Computed values

Crystal & Space group & Functional & Result \\
\hline
monoclinic HfTe2Se & P2_1/m & r²SCAN+D3(BJ) & volume of the conventional unit cell (Z = 2) 213.0 Å³ \\
Y2MgZn3 & R-3m & DFT (r2SCAN) & volume of the conventional unit cell (hexagonal axes, 54 atoms) 1097 Å³ \\
monoclinic Li2AgPaS4 & P2/m & DFT (r2SCAN) & volume of the conventional unit cell 157.7 Å³; number of atoms in the cell 8 \\
orthorhombic Li2BaGeSe2S2 & Fmm2 & r²SCAN+SOC & volume of the conventional unit cell (Z = 4) 774.4 Å³ \\
O3-NaRhO2 & - & DFT (LDA) & volume of the conventional unit cell (hexagonal axes) 123.3 Å³; number of atoms in the cell 12 \\
trigonal LaInAlGe2 & P3m1 & DFT-PBEsol & volume of the conventional unit cell (5 atoms) 118.6 Å³ \\
Au2In & Amm2 & PET-MAD-S 1.6 (machine-learned potential) & volume of the conventional unit cell (12 atoms) 236.7 Å³ \\
rhombohedral Na8ZrO6 & R-3 & DFT (r2SCAN) & volume of the conventional unit cell (hexagonal axes) 575.1 Å³; number of formula units Z 3; volume per atom 12.78 Å³ \\
orthorhombic Sc2HfPd3Ge3 & Amm2 & PET-MAD-S 1.6 (machine-learned potential) & volume of the conventional unit cell 305.1 Å³; number of atoms in the cell 18 \\
SiSn & Cm & DFT-PBEsol & volume of the conventional unit cell (28 atoms) 592.3 Å³ \\
orthorhombic Cd2AgBiO4 & Pmc2_1 & MACE-MPA-0 (machine-learned potential) & volume of the conventional unit cell (Z = 2) 282.8 Å³; volume per atom 17.68 Å³ \\
hexagonal Al5C3N & P6_3/mmc & hybrid DFT (HSE06) & volume of the conventional unit cell 198.9 Å³; number of atoms in the cell 18 \\